Task: estimate the r²SCAN result for CrHf15O32 in P1.
Answer: calculated band gap 1.2 eV

Task: estimate the r2SCAN+U result for SrAgCrF6 in P21/c.
Answer: site moments (Cr) 2.39 μB

Task: estimate the r2SCAN with HSE06 band edges result for interstitial hydrogen (H_i) in luzonite-type InGa3P4 (at the allowed chemical potentials that minimize its formation energy).
Answer: formation energy with Fermi level at valence band top (charge +1) 1.05 eV and formation energy with Fermi level at valence band top (charge -1) 3.65 eV

Task: estimate the r²SCAN result for YIrGe in P4/nmm.
Answer: states at the Fermi level per eV per atom of its element (Y 4d) 0.63, states at the Fermi level per eV per atom of its element (Ir 5d) 0.18, states at the Fermi level per eV per atom of its element (Ge 4s) 0.014 and states at the Fermi level per eV per atom of its element (Ge 4p) 0.26

Q: What does r²SCAN give for BaAuAl2 in R-3m?
A: The magnetisation is 0.092 T and the spin polarisation at Fermi level is -8 %.

When CrOCl (Pmmn) is measured, the formation enthalpy is -566.47 kJ/mol (298 K).
Q: What does r2SCAN+U+rVV10 give for chromium(III) oxychloride (CrOCl) in Pmmn?
A: The formation energy is -1.9 eV per atom.

Task: estimate the r²SCAN result for PbHgS2 in P4/mmm.
Answer: volume 24 Å³ per atom

Q: What does r2SCAN+rVV10 with HSE06 band edges give for a substitutional hafnium impurity at the tungsten site (HfW) in 2H-tungsten disulfide?
A: The zero phonon line (hole capture at charge -2) is 0.82 eV, the relaxation energy (hole capture at charge -2) is 0.01 eV, the emission peak if radiative (hole capture at charge -2) is 0.81 eV and the emission width at 300 K (hole capture at charge -2) is 0.06 eV.